{"compound": "Sc3Au4Ge2", "space_group": "P-62m", "method": "r2SCAN", "conventional cell volume [Å³]": 167.7, "number of atoms in the cell": 9}
{"compound": "LaYSc2O6", "space_group": "R32", "method": "PBE", "conventional cell volume (hexagonal axes, Z = 3) [Å³]": 393.5}
{"compound": "Cr2Ni5Rh", "space_group": "Immm", "method": "r2SCAN", "conventional cell volume [Å³]": 185.9, "number of atoms in the cell": 16}
{"compound": "Ta2V2GeSi", "space_group": "P4mm", "method": "PBEsol", "conventional cell volume [Å³]": 87.64, "number of atoms in the cell": 6}
{"compound": "KNa2TlBrCl3", "space_group": "Pm", "method": "HSE06", "conventional cell volume (Z = 1) [Å³]": 230.3, "volume per atom [Å³]": 28.79}
{"compound": "PtCo7", "space_group": "P-6m2", "method": "PBEsol", "conventional cell volume [Å³]": 88.56, "number of atoms in the cell": 8}
{"compound": "Au4Bi2S", "space_group": "I4/mmm", "method": "r²SCAN+rVV10", "conventional cell volume (Z = 2) [Å³]": 317.8}
{"compound": "RhTeBr", "space_group": "P3m1", "method": "r²SCAN+rVV10", "conventional cell volume (3 atoms) [Å³]": 75.62}
{"compound": "CsThS2F", "space_group": "P2_1/m", "method": "PBEsol", "conventional cell volume (Z = 2) [Å³]": 307.0}
{"compound": "NiHf2Te2", "space_group": "I4/mmm", "method": "r²SCAN+rVV10", "conventional cell volume (10 atoms) [Å³]": 224.3}
{"compound": "Ti4Mn3Pt", "space_group": "Pmmm", "method": "r2SCAN", "conventional cell volume [Å³]": 110.7, "number of formula units Z": 1}
{"compound": "CaFeSi2O6", "space_group": "C2/c", "method": "MS2", "conventional cell volume (40 atoms) [Å³]": 424.8}